compound	space group	case	functional	remark	result
hexagonal La2O3	P-3m1	Ge on La's site next to a vacancy of O	HSE06	-	transition level above valence band (+3/+1) 2.87 eV; transition level below conduction band (+3/+1) 2.43 eV; transition level above valence band (+1/-1) 4.08 eV; transition level below conduction band (+1/-1) 1.22 eV; transition level above valence band (-1/-3) 4.29 eV; transition level below conduction band (-1/-3) 1.01 eV
hafnium zirconate	Pc, monoclinic	C-La pair (C_O–La_Zr), an ordered alloy	r2SCAN	-	transition level above valence band (+1/0) 2.28 eV; transition level above valence band (0/-1) 2.54 eV; transition level above valence band (-1/-3) 2.93 eV
Au2 K2 S4 Sn1	P-1, triclinic	N replacing S (N_S), site 2i at 0.28 0.41 0.78	DD-RSH-CAM	-	transition level above valence band (+1/0) 0.24 eV; transition level below conduction band (+1/0) 3.22 eV; transition level above valence band (0/-1) 2.32 eV; transition level below conduction band (0/-1) 1.14 eV
dibarium trisilicate	P21, monoclinic	H interstitial defect (H_i)	HSE06	-	transition level above valence band (+1/-1) 4.29 eV; transition level below conduction band (+1/-1) 2.00 eV
wolframite InTaO4	P2/c	Mg on In's site	DD-RSH-CAM	further charges may be stable	transition level above valence band (0/-1) 1.90 eV; transition level below conduction band (0/-1) 4.60 eV
Ag1 Cu1 In2 S4	I-42m, tetragonal	Ag vacancy (V_Ag)	r2SCAN with HSE06 band edges	-	transition level above valence band (0/-1) 0.08 eV; transition level below conduction band (0/-1) 1.00 eV
2H-WS2	P63/mmc	C on S's site next to Ta on W's site	HSE06	-	transition level above valence band (-1/-2) 1.12 eV; transition level below conduction band (-1/-2) 0.38 eV
Al2 Ca3 O12 Si3	Ia-3d, cubic	B replacing Si (B_Si)	r2SCAN with HSE06 band edges	further charges may be stable	transition level above valence band (+1/0) 1.21 eV; transition level below conduction band (+1/0) 5.86 eV; transition level above valence band (0/-1) 1.88 eV; transition level below conduction band (0/-1) 5.18 eV